Calculated properties

Task: estimate the DFT (r2SCAN) result for a random alloy of Ta0.25Hf0.75B2 (space group P6/mmm).
Answer: mixing energy -6.6 meV per atom, interaction parameter Ω -0.105 eV per shared site, crystallographic density Dx 11.5 g/cc and relative volume of mixing ΔV_mix/V_Vegard -0.3 %

Task: estimate the DFT (r2SCAN) result for La2MnFeSi4 (space group Amm2).
Answer: shear modulus 63.2 GPa, tensile modulus 153 GPa, Poisson ratio 0.21, crystallographic density Dx 5.45 g/cc, bulk modulus (K) 89.3 GPa and elastic anisotropy (universal index) 0.25